{"formula": "NaLiSr2Br6", "sg": "R3", "xc": "r²SCAN+rVV10", "nearest neighbours (Li–Br) [Å]": 2.72, "nearest neighbours (Na–Br) [Å]": 2.86, "nearest neighbours (Sr–Br) [Å]": 3.01}
{"formula": "MnAgAu4", "sg": "P4/mmm", "xc": "DFT-r2SCAN", "nearest neighbours (Mn–Au) [Å]": 2.80, "nearest neighbours (Ag–Au) [Å]": 2.85}
{"formula": "IrPSeS3", "sg": "C2/m", "xc": "r²SCAN+rVV10", "nearest neighbours (P–S) [Å]": 2.03, "nearest neighbours (P–Se) [Å]": 2.28, "nearest neighbours (Ir–S) [Å]": 2.38}
{"formula": "Ni8Sn2Ge", "sg": "Immm", "xc": "DFT-r2SCAN", "nearest neighbours (Ni–Ge) [Å]": 2.27, "nearest neighbours (Ni–Ni) [Å]": 2.52, "nearest neighbours (Ni–Sn) [Å]": 2.52}